First-principles data

According to r2SCAN, Cd2OS (space group Pnma) has a main component V_zz of the EFG tensor at O of -1.70 ×10²¹ V/m², a (V_xx − V_yy)/V_zz at the O site of 0.04, an O NQCC (absolute value) of 1.05 MHz, a highest zero-field quadrupole resonance frequency of the O nuclei of 0.316 MHz, a main component V_zz of the EFG tensor at S of 3.41 ×10²¹ V/m² and a (V_xx − V_yy)/V_zz at the S site of 0.00. According to r2SCAN, α-zirconium tetrafluoride has a main component V_zz of the EFG tensor at Zr of -4.23 ×10²¹ V/m², a (V_xx − V_yy)/V_zz at the Zr site of 0.80, a Zr NQCC (absolute value) of 18.0 MHz and a highest zero-field quadrupole resonance frequency of the Zr nuclei of 4.92 MHz. According to r2SCAN, CaAu₄Ge (space group Pmma) has a main component V_zz of the EFG tensor at Ca of -1.29 ×10²¹ V/m², a (V_xx − V_yy)/V_zz at the Ca site of 0.58, a Ca NQCC (absolute value) of 1.27 MHz, a highest zero-field quadrupole resonance frequency of the Ca nuclei of 0.262 MHz and a main component V_zz of the EFG tensor at Ge of 9.74 ×10²¹ V/m². At the r²SCAN+rVV10 level, K₃Y₃TeS₈ (space group R-3m) shows a main component V_zz of the EFG tensor at Te of -4.75 ×10²¹ V/m² and a (V_xx − V_yy)/V_zz at the Te site of 0.00. According to r²SCAN+U+rVV10, RbTi2Br8 (space group P-1) has a main component V_zz of the EFG tensor at Rb of -1.14 ×10²¹ V/m², a (V_xx − V_yy)/V_zz at the Rb site of 0.06, a Rb NQCC (absolute value) of 3.69 MHz, a highest zero-field quadrupole resonance frequency of the Rb nuclei of 1.85 MHz, a main component V_zz of the EFG tensor at Ti of 3.70 ×10²¹ V/m² and a (V_xx − V_yy)/V_zz at the Ti site of 0.46. At the r²SCAN+rVV10 level, Ca₅Zn₂Bi₅ (space group C2/m) shows a main component V_zz of the EFG tensor at Zn of 1.77 ×10²¹ V/m², a (V_xx − V_yy)/V_zz at the Zn site of 0.81, a Zn NQCC (absolute value) of 5.21 MHz and a highest zero-field quadrupole resonance frequency of the Zn nuclei of 1.42 MHz. According to r2SCAN, VNiZn₂ (space group P4/mmm) has a main component V_zz of the EFG tensor at V of 0.51 ×10²¹ V/m², a (V_xx − V_yy)/V_zz at the V site of 0.00, a V NQCC (absolute value) of 0.645 MHz, a highest zero-field quadrupole resonance frequency of the V nuclei of 0.138 MHz, a main component V_zz of the EFG tensor at Ni of 2.26 ×10²¹ V/m² and a (V_xx − V_yy)/V_zz at the Ni site of 0.00. At the r²SCAN+rVV10 level, SrCa₂SnSe₄ (space group P2/m) shows a main component V_zz of the EFG tensor at Sr of -0.86 ×10²¹ V/m², a (V_xx − V_yy)/V_zz at the Sr site of 0.20, a Sr NQCC (absolute value) of 6.34 MHz, a highest zero-field quadrupole resonance frequency of the Sr nuclei of 1.05 MHz, a main component V_zz of the EFG tensor at Sn of 0.31 ×10²¹ V/m² and a (V_xx − V_yy)/V_zz at the Sn site of 0.37.